First-principles data

Formula	Space group	Theory	Result
Fe6C	P-3m1, no. 164	DFT (r2SCAN)	unit cell volume (21 atoms) 232.1 Å³
YZr2CuGa2	Cmcm, no. 63	DFT (r2SCAN)	unit cell volume (Z = 4) 483.6 Å³
GaNbTe4	P2/m, no. 10	PBE+D3(BJ)	unit cell volume (6 atoms) 161.0 Å³; volume per atom 26.84 Å³
ordered Cs0.5Li0.5I	P-3m1, no. 164	DFT (PBE)	unit cell volume (4 atoms) 164.7 Å³; volume per atom 41.18 Å³
double perovskite Ba2MgMoO6	-	DFT (PBEsol)	unit cell volume 525.1 Å³; number of atoms in the cell 40
Ba2Ni3F12	R-3	r2SCAN+U	unit cell volume (hexagonal axes, 51 atoms) 719.6 Å³
tau-MnAl	-	DFT (r2SCAN)	unit cell volume (2 atoms) 26.78 Å³
RbCO3	R-3c, no. 167	r2SCAN+SOC	unit cell volume (hexagonal axes) 604.6 Å³; number of atoms in the cell 30